DFT results

With r²SCAN, we obtain for HfTaRe (Imma) a K0 of 219 GPa. Calculations on amorphous Co60Hf19Nb16Si5 with r²SCAN (remark: a learned potential made the glass) yield a constant-volume specific heat (harmonic approximation, 500 K) of 0.285 J/(g K) and a constant-volume specific heat (harmonic approximation, 600 K) of 0.287 J/(g K).